We ran r2SCAN+rVV10 on Ba₂CdAs₂ in Cmc2₁ and found that its elastic stiffness constant C44 is 19.7 GPa, its elastic stiffness constant C55 is 30.1 GPa and its elastic stiffness constant C66 is 30.6 GPa.
When Ti2Fe2IrPtAl2 in P-4m2 is calculated with DFT-r2SCAN, the elastic stiffness constant C11 is 332 GPa, the elastic stiffness constant C12 is 91.6 GPa, the elastic stiffness constant C13 is 140 GPa, the elastic stiffness constant C33 is 268 GPa, the elastic stiffness constant C44 is 124 GPa and the elastic stiffness constant C66 is 87.7 GPa.
We ran DFT-r2SCAN on PdPtIn₂ in Fm-3m and found that its elastic stiffness constant C11 is 166 GPa, its elastic stiffness constant C12 is 139 GPa and its elastic stiffness constant C44 is 54.5 GPa.
When As₂Se₃ (arsenic(III) selenide) in R-3m is calculated with r2SCAN+rVV10, the elastic stiffness constant C11 is 119 GPa, the elastic stiffness constant C12 is 29.3 GPa, the elastic stiffness constant C13 is 19.3 GPa, the elastic stiffness constant C33 is 39.9 GPa, the elastic stiffness constant C44 is 17.6 GPa and the elastic stiffness constant C14 is -8.5 GPa.
We ran DFT-r2SCAN on Ba₂Zn₂B₆O₁₃ in P-1 and found that its elastic stiffness constant C24 is -15.8 GPa, its elastic stiffness constant C25 is 3.7 GPa, its elastic stiffness constant C26 is 8.1 GPa, its elastic stiffness constant C34 is 2.8 GPa, its elastic stiffness constant C35 is 15.9 GPa and its elastic stiffness constant C36 is 0.4 GPa.
We ran DFT-r2SCAN on Sr₂PtGe in P2₁/m and found that its elastic stiffness constant C44 is 8.3 GPa, its elastic stiffness constant C55 is 21.6 GPa, its elastic stiffness constant C66 is 14.2 GPa, its elastic stiffness constant C15 is 0.4 GPa, its elastic stiffness constant C25 is -8.3 GPa and its elastic stiffness constant C35 is -4.0 GPa.
When Tb₇RhBr₁₂ in R-3 is calculated with r2SCAN+rVV10, the elastic stiffness constant C15 is -1.5 GPa.
When Mn₂TeSe₃ in Pm is calculated with r2SCAN+rVV10, the elastic stiffness constant C44 is 12.0 GPa, the elastic stiffness constant C55 is 11.3 GPa, the elastic stiffness constant C66 is 33.8 GPa, the elastic stiffness constant C15 is 6.9 GPa, the elastic stiffness constant C25 is -6.9 GPa and the elastic stiffness constant C35 is 0.1 GPa.
When LaFeSi₂ in Cmcm is calculated with DFT-r2SCAN, the elastic stiffness constant C44 is 77.3 GPa, the elastic stiffness constant C55 is 80.9 GPa and the elastic stiffness constant C66 is 81.4 GPa.
When La₂Mo₂O₇ in Pnnm is calculated with r2SCAN+U, the elastic stiffness constant C11 is 287 GPa, the elastic stiffness constant C12 is 83.0 GPa, the elastic stiffness constant C13 is 91.4 GPa, the elastic stiffness constant C22 is 165 GPa, the elastic stiffness constant C23 is 65.5 GPa and the elastic stiffness constant C33 is 370 GPa.
We ran r2SCAN+rVV10 on Te2Se in P63/mmc and found that its elastic stiffness constant C11 is 71.4 GPa, its elastic stiffness constant C12 is 41.1 GPa, its elastic stiffness constant C13 is 54.0 GPa, its elastic stiffness constant C33 is 115 GPa and its elastic stiffness constant C44 is 49.9 GPa.
When ZrIrAl in P-62m is calculated with DFT-r2SCAN, the elastic stiffness constant C11 is 246 GPa, the elastic stiffness constant C12 is 119 GPa, the elastic stiffness constant C13 is 169 GPa, the elastic stiffness constant C33 is 187 GPa and the elastic stiffness constant C44 is 85.5 GPa.
We ran DFT-r2SCAN on Pd4S in P-421c and found that its elastic stiffness constant C11 is 228 GPa, its elastic stiffness constant C12 is 122 GPa, its elastic stiffness constant C13 is 130 GPa, its elastic stiffness constant C33 is 197 GPa, its elastic stiffness constant C44 is 32.7 GPa and its elastic stiffness constant C66 is 43.9 GPa.
When Ba₄CaMg₅ in P4/mmm is calculated with DFT-r2SCAN, the elastic stiffness constant C11 is 25.5 GPa, the elastic stiffness constant C12 is 13.8 GPa, the elastic stiffness constant C13 is 13.9 GPa, the elastic stiffness constant C33 is 27.3 GPa, the elastic stiffness constant C44 is 17.6 GPa and the elastic stiffness constant C66 is 19.9 GPa.
When Yb₂Ge in Pnma is calculated with DFT-r2SCAN, the elastic stiffness constant C44 is 28.2 GPa, the elastic stiffness constant C55 is 25.7 GPa and the elastic stiffness constant C66 is 39.3 GPa.
We ran r2SCAN+U on MgMnGa₂O₆ in R3 and found that its elastic stiffness constant C15 is 0.1 GPa.
When V₂WMo₂ in C2/m is calculated with DFT-r2SCAN, the elastic stiffness constant C11 is 343 GPa, the elastic stiffness constant C12 is 218 GPa, the elastic stiffness constant C13 is 183 GPa, the elastic stiffness constant C22 is 376 GPa, the elastic stiffness constant C23 is 163 GPa and the elastic stiffness constant C33 is 415 GPa.
We ran DFT-r2SCAN on CaIr₂P in I4₁/amd and found that its elastic stiffness constant C11 is 257 GPa, its elastic stiffness constant C12 is 126 GPa, its elastic stiffness constant C13 is 116 GPa, its elastic stiffness constant C33 is 352 GPa, its elastic stiffness constant C44 is 67.0 GPa and its elastic stiffness constant C66 is 112 GPa.
When Ag3In2 in P-3m1 is calculated with DFT-r2SCAN, the elastic stiffness constant C11 is 98.2 GPa, the elastic stiffness constant C12 is 69.7 GPa, the elastic stiffness constant C13 is 45.8 GPa, the elastic stiffness constant C33 is 160 GPa, the elastic stiffness constant C44 is 26.8 GPa and the elastic stiffness constant C14 is -9.1 GPa.
We ran DFT-r2SCAN on SrNiZr2N4 in Cmcm and found that its elastic stiffness constant C44 is 89.0 GPa, its elastic stiffness constant C55 is 97.0 GPa and its elastic stiffness constant C66 is 79.4 GPa.
When TaRh₂Au in P4/mmm is calculated with DFT-r2SCAN, the elastic stiffness constant C11 is 381 GPa, the elastic stiffness constant C12 is 171 GPa, the elastic stiffness constant C13 is 211 GPa, the elastic stiffness constant C33 is 378 GPa, the elastic stiffness constant C44 is 158 GPa and the elastic stiffness constant C66 is 135 GPa.
When HfZrCo₂ in Fm-3m is calculated with DFT-r2SCAN, the elastic stiffness constant C11 is 249 GPa, the elastic stiffness constant C12 is 88.6 GPa and the elastic stiffness constant C44 is 73.0 GPa.
When LiTaF₆ (lithium hexafluorotantalate) in R-3 is calculated with DFT-r2SCAN, the elastic stiffness constant C11 is 31.4 GPa, the elastic stiffness constant C12 is -11.9 GPa, the elastic stiffness constant C13 is 10.5 GPa, the elastic stiffness constant C33 is 58.6 GPa, the elastic stiffness constant C44 is 23.6 GPa and the elastic stiffness constant C14 is -6.8 GPa.
We ran DFT-r2SCAN on ThGe₂ (thorium digermanide) in Cmmm and found that its elastic stiffness constant C11 is 172 GPa, its elastic stiffness constant C12 is 70.7 GPa, its elastic stiffness constant C13 is 54.9 GPa, its elastic stiffness constant C22 is 141 GPa, its elastic stiffness constant C23 is 74.7 GPa and its elastic stiffness constant C33 is 140 GPa.